Task: estimate the r²SCAN+rVV10 result for Hf2SnPtSe8 (#10) (+1.2% uniaxial strain parallel to [100]).
Answer: mean atomic volume 24.9 Å3/atom

Task: estimate the DFT-r2SCAN result for LaMgAg4In2 (#166).
Answer: mean atomic volume 21.7 Å3/atom